Computed values

* orthorhombic TaCoP [No. 62]: DFT (PBEsol) magnetic moment 0.00 μB/atom
* tetragonal Li₂CrO₃ [No. 139]: r²SCAN+U magnetic moment 0.00 μB/atom